Computed values

* FePdTeO6 (C2): r²SCAN+U Te 5p electron count per atom (filled states) 1.2, occupied Te 5p band centre relative to the VBM -6.87 eV, O 2p electron count per atom (filled states) 5.0, occupied O 2p band centre relative to the VBM -4.15 eV
* BaMgAgGa2 (Imm2): r2SCAN bulk elastic modulus 48 GPa
* Pb4SSe2Te (F222), ε_biax = +3% in the (110) plane, all other strains zero: HSE06 calculated band-gap energy 0.58 eV
* amorphous Si0.6Hf0.4O2 on SiGe: dielectric-dependent PBE0 (remark: a learned potential made the glass; this method failed its lab check) calculated dielectric film band gap (Eg) 7.980 eV
* Ca4TiN4 (P-1), substitutional Co on the Ti site: r²SCAN with HSE06 band edges emission linewidth at 300 K for hole capture by the -1 charge state 0.43 eV
* a-Hf0.65Mg0.27Sr0.08O1.51N0.1: r²SCAN+rVV10 (remark: a learned potential made the glass) harmonic lattice specific heat CV at 100 K 0.133 kJ/(kg K), harmonic lattice specific heat CV at 150 K 0.200 kJ/(kg K), harmonic lattice specific heat CV at 200 K 0.252 kJ/(kg K), harmonic lattice specific heat CV at 250 K 0.291 kJ/(kg K), harmonic lattice specific heat CV at 300 K 0.320 kJ/(kg K), harmonic lattice specific heat CV at 400 K 0.355 kJ/(kg K)
* CdHg6S7 (R3m): AM05 (remark: doubtful: it includes the strain energy of another functional's geometry) formation energy per atom -0.29 eV atom⁻¹
* Sr2MnTiO5 (Ima2): r2SCAN average on-site plus induced spin moment μs per Mn 4.92 μB
* Al0.5In0.5P–GaAs heterointerface (substrate: AlP0.625Sb0.375(001)): HSE06+SOC VBO (first layer − the second layer) -0.771 eV, calculated energy gap of the first layer 2.098 eV, calculated energy gap of the second layer 1.117 eV; vs lab value: the interface of GaAs with In0.5Al0.5P: valence band offset 0.62 eV (GaAs's edge is the higher)
* La4IrPtAg2 (P2/m): r2SCAN bulk elastic modulus 53 GPa
* C4H5BK2O7 (P212121): r²SCAN+rVV10 energy offset between the first and second valence bands 0.00 eV
* Ca2Pd3Ge4Si (P-4m2): r2SCAN cell volume per atom 18.5 Å3/atom
* IrPt2 (P-3m1): r2SCAN Re εr at 633 nm wavelength -26, imaginary part of the dielectric constant at a wavelength of 633 nm 23
* La2ZnScS5 (Cmc21): r2SCAN density of electronic states at εF 0.20 per eV per atom
* YPSe3S (P-1), conduction electrons: r²SCAN+SOC Seebeck coefficient (1e+18 cm⁻³ doping, 300 K) -544 μV K⁻¹, Seebeck coefficient (1e+19 cm⁻³ doping, 300 K) -347 μV K⁻¹, Seebeck coefficient (1e+20 cm⁻³ doping, 300 K) -165 μV K⁻¹, Seebeck coefficient (1e+21 cm⁻³ doping, 300 K) -45 μV K⁻¹
* CrGeAl2 (I4/mmm), at 10 GPa: r2SCAN average DOS within approximately ±0.4 eV of the Fermi level 0.385 states/eV per atom, maximum local spin moment 2.409 μB
* LaRhPN (P4/nmm): r2SCAN average Bader charge of La 1.73 e, average Bader charge of Rh -0.31 e, average Bader charge of P 0.56 e, average Bader charge of N -1.98 e
* Cs2NaVF6 (C2/m): r²SCAN+U cell volume per atom 17.2 Å3/atom
* hexagonal neodymium phosphate: r2SCAN static dielectric constant 7.7; vs lab value: NdPO4 (P21/c): static permittivity 10.3 (ceramic, microwave frequency)
* non-crystalline 13.6La2O3·86.4TeO2: r²SCAN+rVV10 (remark: a learned potential made the glass) density (d) 5.616 g/cm3, modulus of elasticity in tension 45.6 GPa, cation coordination number (mean) 4.77, mean nearest-neighbour bond distance 2.173 angstrom, formation energy E_f -1.71 eV atom⁻¹
* SrAg6Al2 (P4/mmm): r2SCAN density of electronic states at εF 0.38 per eV per atom
* NiPtCuZn (F-43m): r2SCAN reflectivity for light of wavelength 450 nm 56 %, reflectivity for light of wavelength 550 nm 61 %, reflectivity for light of wavelength 633 nm 60 %, reflectivity for light of wavelength 650 nm 60 %
* La6CO5 (C2/m): r2SCAN absorption cross section per unit volume of a small sphere in water from 400 to 700 nm 38 μm²/μm³, absorption cross section per unit volume of a small sphere in water from 700 to 1350 nm 20 μm²/μm³
* V3Rh5 (Amm2): HSE06 formation energy per atom -0.46 eV atom⁻¹